Computed values

With Boltzmann equation in r2SCAN+U, we obtain for NiFe2O4 (space group P4122) (temperature: 300) an average phonon linewidth-to-frequency ratio at 300 K from the Boltzmann transport equation with r2SCAN+U of 1.20 % and a κC/(κP + κC) at T = 300 K (r2SCAN+U phonon BTE) of 3.00 %. With Boltzmann equation in r2SCAN+U, we obtain for the potassium nickel oxide K₂NiO₂ (space group I4/mmm, tetragonal) (temperature: 300, grain: 1) an average phonon linewidth-to-frequency ratio at 300 K from the Boltzmann transport equation with r2SCAN+U of 3.87 % and a κC/(κP + κC) at T = 300 K (r2SCAN+U phonon BTE) of 4.99 %.